Computed values

formula & space group & case & method & remark & result \\
\hline
Hf$_3$Rh$_4$Cu & No. 47 & - & r2SCAN & - & distance to the convex hull 0.0 meV/atom; E$_{coh}$ 6.44 eV/atom; DOS at the Fermi level 0.28 per eV per atom; unenhanced Sommerfeld coefficient γ 5.20 mJ/(mol K²); density 13.14 g cm⁻³; ΔH$_f$ (incl. SOC) -0.849 eV/atom \\
amorphous Ni44Au31P25 & - & - & r2SCAN & a learned potential made the glass; the alloy has partly unmixed & DOS at the Fermi level 0.42 per eV per atom; unrenormalised electronic heat capacity coefficient 1.19 ×10⁻⁴ k_B/K per atom \\
a-Si$_{0.68}$B$_{0.27}$Zr$_{0.05}$O$_{0.59}$N$_{0.85}$ & - & - & r2SCAN+rVV10 & a learned potential made the glass & lattice vibrational entropy at 300 K 1.32 k_B per atom; phonon zero-point energy 114 meV/atom \\
Ni$_3$Ga$_4$ crystal & - & - & r2SCAN & - & volumetric change from elements to compound -15.8 %; formation enthalpy ΔH$_f$ -275.8 kJ/mol; E(compound) − E(competing phases) 7.7 kJ/mol \\
Nb3Mo2CrN6 & C2/m & - & PBEsol+DMFT & not the ground state & electronic specific heat coefficient 20.35 mJ/(mol K²) \\
Sc$_2$Cu$_2$Ga & No. 71 & - & r2SCAN & - & distance to the convex hull 42 meV/atom; E$_{coh}$ 4.14 eV/atom; DOS at the Fermi level 0.69 per eV per atom; unenhanced Sommerfeld coefficient γ 8.15 mJ/(mol K²); density 5.66 g cm⁻³ \\
Be$_5$Hf & No. 191 & - & PBEsol & - & lowest optical phonon frequency at Γ (imaginary shown as negative) 246.6 cm^-1; average linear CTE at 300 K 8.655 10⁻⁶/K; Grüneisen γ(300 K) 1.239; heat capacity at constant pressure (300 K) 103.20 J/(mol K); entropy at 298.15 K 84.54 J/(mol K) \\
Ti$_2$Nb$_4$Ge$_5$ & No. 72 & - & r2SCAN & - & distance to the convex hull 13 meV/atom; E$_{coh}$ 5.53 eV/atom; DOS at the Fermi level 0.45 per eV per atom; unenhanced Sommerfeld coefficient γ 11.7 mJ/(mol K²); density 7.75 g cm⁻³ \\
Mn$_7$Os & No. 139 & - & PBEsol+DMFT & - & electronic specific heat coefficient 57.864 mJ/(mol K²) \\
BaAg$_2$Se$_2$ & No. 62 & - & r2SCAN+rVV10 & - & phonon entropy at 50 K 48.5 J/(mol K); phonon entropy at 100 K 109.0 J/(mol K); phonon entropy at 200 K 187.0 J/(mol K); phonon entropy at 298 K 235.0 J/(mol K); phonon entropy at 600 K 321.0 J/(mol K); phonon entropy at 1000 K 384.5 J/(mol K) \\
Al$_3$AsSb$_2$ & No. 156 & - & r2SCAN & - & entropy at 298.15 K 183.54 J/(mol K) \\
Ca$_3$Rh$_7$B$_2$ & No. 166 & - & r2SCAN & - & distance to the convex hull 36 meV/atom; E$_{coh}$ 5.26 eV/atom; DOS at the Fermi level 0.62 per eV per atom; unenhanced Sommerfeld coefficient γ 17.5 mJ/(mol K²); density 7.67 g cm⁻³ \\
Sr2MgAu3Sb4 & P-4m2 & - & r2SCAN+rVV10 & - & distance to the convex hull 115 meV/atom; E$_{coh}$ 3.46 eV/atom; DOS at the Fermi level 0.14 per eV per atom; unenhanced Sommerfeld coefficient γ 3.2 mJ/(mol K²); density 8.16 g cm⁻³; ΔH$_f$ (incl. SOC) -0.626 eV/atom \\
rhombohedral YMn₃B₄O₁₂ & R3 & - & r2SCAN+U & - & heat capacity at constant volume (50 K) 32 J/(mol K); heat capacity at constant volume (100 K) 114 J/(mol K); heat capacity at constant volume (200 K) 240 J/(mol K); heat capacity at constant volume (298 K) 314 J/(mol K); heat capacity at constant volume (600 K) 422 J/(mol K); heat capacity at constant volume (1000 K) 466 J/(mol K) \\
Bi$_3$TeSe$_3$ & No. 11 & - & r2SCAN+rVV10 & - & distance to the convex hull 116 meV/atom; E$_{coh}$ 2.87 eV/atom; DOS at the Fermi level 0.36 per eV per atom; unenhanced Sommerfeld coefficient γ 5.95 mJ/(mol K²); density 7.29 g cm⁻³; ΔH$_f$ (incl. SOC) -0.211 eV/atom \\
ScGaAl & No. 187 & - & r2SCAN & - & distance to the convex hull 15 meV/atom; E$_{coh}$ 4.06 eV/atom; DOS at the Fermi level 0.38 per eV per atom; unenhanced Sommerfeld coefficient γ 2.64 mJ/(mol K²); density 4.42 g cm⁻³ \\
Ce$_2$Ni$_{12}$P$_7$ & No. 174 & - & r2SCAN & - & distance to the convex hull 24 meV/atom; E$_{coh}$ 4.94 eV/atom; DOS at the Fermi level 0.66 per eV per atom; unenhanced Sommerfeld coefficient γ 32.6 mJ/(mol K²); density 7.61 g cm⁻³ \\
SrCa$_2$O$_3$ & No. 164 & - & r2SCAN & - & heat capacity at constant volume (50 K) 15.0 J/(mol K); heat capacity at constant volume (100 K) 57.0 J/(mol K); heat capacity at constant volume (200 K) 109.8 J/(mol K); heat capacity at constant volume (298 K) 129.0 J/(mol K); heat capacity at constant volume (600 K) 144.0 J/(mol K); heat capacity at constant volume (1000 K) 147.6 J/(mol K) \\
Mo$_4$ZnAlC$_2$ & No. 187 & - & r2SCAN & - & distance to the convex hull 97 meV/atom; E$_{coh}$ 5.45 eV/atom; DOS at the Fermi level 0.43 per eV per atom; unenhanced Sommerfeld coefficient γ 8.08 mJ/(mol K²); density 7.86 g cm⁻³ \\
ZnF$_3$ & No. 221 & - & r2SCAN & - & distance to the convex hull 117 meV/atom; E$_{coh}$ 2.87 eV/atom; DOS at the Fermi level 0.37 per eV per atom; unenhanced Sommerfeld coefficient γ 3.52 mJ/(mol K²); density 3.72 g cm⁻³ \\
RhPd2PtSn2 & Pmc21 & - & r2SCAN & - & distance to the convex hull 17 meV/atom; E$_{coh}$ 4.78 eV/atom; DOS at the Fermi level 0.23 per eV per atom; unenhanced Sommerfeld coefficient γ 3.24 mJ/(mol K²); density 12.45 g cm⁻³; ΔH$_f$ (incl. SOC) -0.459 eV/atom \\
Mn$_2$FePt$_5$ & No. 65 & - & r2SCAN & - & distance to the convex hull 12 meV/atom; E$_{coh}$ 5.46 eV/atom; DOS at the Fermi level 0.42 per eV per atom; unenhanced Sommerfeld coefficient γ 7.92 mJ/(mol K²); density 16.12 g cm⁻³; ΔH$_f$ (incl. SOC) -0.501 eV/atom \\
Fe$_5$B$_2$Ga & No. 140 & on the lattice of Fe5B2Si & PBEsol+DMFT & - & electronic specific heat coefficient 71.136 mJ/(mol K²) \\
amorphous Sn68In21Al11 oxide & - & - & r2SCAN+rVV10 & a learned potential made the glass & lattice vibrational entropy at 300 K 2.35 k_B per atom; phonon zero-point energy 69.4 meV/atom \\
FeRh$_3$ & No. 139 & - & r2SCAN & - & distance to the convex hull 27 meV/atom; E$_{coh}$ 5.34 eV/atom; DOS at the Fermi level 0.72 per eV per atom; unenhanced Sommerfeld coefficient γ 6.80 mJ/(mol K²); density 11.25 g cm⁻³ \\
NbPd$_4$Cu$_2$ & No. 1 & - & r2SCAN & - & distance to the convex hull 88 meV/atom; E$_{coh}$ 4.59 eV/atom; DOS at the Fermi level 0.50 per eV per atom; unenhanced Sommerfeld coefficient γ 8.19 mJ/(mol K²); density 10.68 g cm⁻³ \\
Sr$_2$CoIr$_2$ & No. 71 & - & r2SCAN & - & distance to the convex hull 77 meV/atom; E$_{coh}$ 4.72 eV/atom; DOS at the Fermi level 0.41 per eV per atom; unenhanced Sommerfeld coefficient γ 4.85 mJ/(mol K²); density 9.27 g cm⁻³; ΔH$_f$ (incl. SOC) -0.209 eV/atom \\
CrSn(PO$_4$)$_2$ & No. 11 & - & r2SCAN+U & - & heat capacity at constant volume (50 K) 28 J/(mol K); heat capacity at constant volume (100 K) 79 J/(mol K); heat capacity at constant volume (200 K) 151 J/(mol K); heat capacity at constant volume (298 K) 196 J/(mol K); heat capacity at constant volume (600 K) 259 J/(mol K); heat capacity at constant volume (1000 K) 283 J/(mol K) \\
ZnGa$_4$Sn & No. 12 & - & r2SCAN & - & distance to the convex hull 147 meV/atom; E$_{coh}$ 2.53 eV/atom; DOS at the Fermi level 0.37 per eV per atom; unenhanced Sommerfeld coefficient γ 5.22 mJ/(mol K²); density 6.42 g cm⁻³; ΔH$_f$ (incl. SOC) 0.148 eV/atom \\
ScTiIrNi & No. 216 & (1 1 0) slab, 6.6 Å film & PBEsol+DMFT & - & electronic specific heat coefficient 12.352 mJ/(mol K²) \\
TiGaGe & Cmcm & - & PBEsol+DMFT at 600 K with a fixed double counting & - & minimum of the magnetic-ion character at the VBM and at the CBM (DMFT, 0 if gapless or if the gap is set by a wide band) 0.00 %; electronic heat capacity coefficient by DMFT 4.41 mJ/(mol K²) \\
Y8Pt3AsTe4 & R-3m & - & r2SCAN+rVV10 & - & distance to the convex hull 78 meV/atom; E$_{coh}$ 5.61 eV/atom; DOS at the Fermi level 0.74 per eV per atom; unenhanced Sommerfeld coefficient γ 27.8 mJ/(mol K²); density 7.28 g cm⁻³; ΔH$_f$ (incl. SOC) -1.472 eV/atom \\